Computed values

potassium lithium titanium selenide K2Li2TiSe4 (C222) by MACE-MPA-0 (machine-learned potential) → cell volume 513.9 Å³, number of atoms in the cell 18, volume per atom 28.55 Å³